## Au2Ag3K [P6/mmm, hexagonal], (11-21) facet
r²SCAN results
work function Φ: 3.63 eV